We ran r2SCAN on rhombohedral Ti3VRu (R3m, no. 160) and found that its total magnetic moment is 0.00 μB per formula unit. When RbLuZnF6 (F-43m) is calculated with r2SCAN, the total magnetic moment is 0.00 μB per formula unit. We ran r²SCAN+rVV10 on GaIrSe3 (C2/m) and found that its total magnetic moment is 0.00 μB per formula unit. When cubic Gd3BSb (Pm-3m, no. 221) is calculated with r2SCAN, the total magnetic moment is 21.91 μB per formula unit. When orthorhombic Li2Ag2SnTe4 (Ccce, no. 68) is calculated with r2SCAN, the total magnetic moment is 0.00 μB per formula unit. When triclinic Be2Si6H11 (P-1, no. 2) is calculated with r2SCAN, the total magnetic moment is 0.00 μB per formula unit. We ran r2SCAN on orthorhombic Cu3SI2 (Imm2, no. 44) and found that its total magnetic moment is 0.00 μB per formula unit. We ran r2SCAN on Sc4Si2N (I4/mmm) and found that its total magnetic moment is 0.68 μB per formula unit. When monoclinic LiCa4MnRu2O12 (P2_1/c, no. 14) is calculated with r²SCAN+U (remark: the magnetic order is undecided), the total magnetic moment is 2.0 μB per formula unit. We ran r2SCAN on orthorhombic CsNaLiCl3 (Imm2, no. 44) and found that its total magnetic moment is 0.00 μB per formula unit. We ran PBEsol on popovite (Cu5As2O10) (remark: other calculations of this phase find no net moment) and found that its total magnetic moment is 3.00 μB per formula unit. We ran PBE on CuTaMo2S6 (P63/mcm) and found that its total magnetic moment is 0.00 μB per formula unit. When orthorhombic HoZn2 (Imma, no. 74) is calculated with r2SCAN (remark: 4f moments left out), the total magnetic moment is 0.00 μB per formula unit. When orthorhombic Ge2SeS (Pmc2_1, no. 26) is calculated with r2SCAN, the total magnetic moment is 0.00 μB per formula unit. We ran PBE on HfVO4 (P21/c) and found that its total magnetic moment is 1.00 μB per formula unit. We ran r²SCAN+U on Mn2(CO3)(SeO3) (Pmn21) and found that its total magnetic moment is 0.00 μB per formula unit.